Calculated properties

Sc3Zr intermetallic [P4/mmm] | PET-OMAD-S (machine-learned potential) (remark: without LO-TO splitting) | maximum zone-center phonon frequency (no LO-TO splitting) 179 cm-1
Re6AlGe (rhenium aluminum germanide) [Pm-3] | GGA-PBEsol (remark: without LO-TO splitting) | maximum zone-center phonon frequency (no LO-TO splitting) 345 cm-1
rhombohedral Ni3C, +1% uniaxial strain along [11-20] | MACE-MPA-0 (machine-learned potential) (remark: without LO-TO splitting) | maximum zone-center phonon frequency (no LO-TO splitting) 613 cm-1
ZrIn6 [Fm-3m] | MACE-MPA-0 (machine-learned potential) (remark: without LO-TO splitting) | maximum zone-center phonon frequency (no LO-TO splitting) 172 cm-1
As1 I4 La4 P1 [C2/m] | rVV10 (remark: without LO-TO splitting) | maximum zone-center phonon frequency (no LO-TO splitting) 247 cm-1
Se1 Te7 W4 [Cm] | r2SCAN+rVV10 (remark: without LO-TO splitting) | maximum zone-center phonon frequency (no LO-TO splitting) 264 cm-1
TiV5W6 [Immm] | PET-OMAD-S (machine-learned potential) (remark: without LO-TO splitting) | maximum zone-center phonon frequency (no LO-TO splitting) 297 cm-1
MgScRuCu [F-43m] | HSE (remark: without LO-TO splitting) | maximum zone-center phonon frequency (no LO-TO splitting) 296 cm-1